Computed values

When Cu3Ga3Hg2Se16Sn4 (P-4, No. 81) is calculated with r²SCAN, the cell volume V is 737.8 Å³ and the number of formula units Z is 1.

When O2V(M) is calculated with r2SCAN+U+rVV10, the cell volume (Z = 4) is 117.7 Å³.

We ran r²SCAN on CsOs2Sc3Sn (I4/mmm, No. 139) and found that its unit cell volume is 706.4 Å³ and its number of atoms in the cell is 28.

We ran PBEsol on Sc3Mn2Ag (P4/mmm) and found that its cell volume (Z = 1) is 101.4 Å³.

We ran r²SCAN on In2S8Zn5 (I-4m2, No. 119) and found that its volume of the unit cell is 648.0 Å³, its number of atoms in the cell is 30 and its volume per atom is 21.60 Å³.

When Cd2Cl7Na3 (Cmc2_1, No. 36) is calculated with r²SCAN, the volume of the unit cell is 1151 Å³ and the number of formula units Z is 4.

When LaRh5Sn2 (Immm, No. 71) is calculated with r²SCAN, the cell volume V is 300.6 Å³ and the number of atoms in the cell is 16.

When RbKMg2H6 (P4/mmm) is calculated with HSE06, the cell volume is 133.0 Å³ and the number of formula units Z is 1.